Compound & Symmetry & Functional & Unit cell volume [Å³] & Number of formula units Z \\
\hline
Ta$_{2}$CuSi & Amm2, No. 38 & DFT (r2SCAN) & 119.8 & 2 \\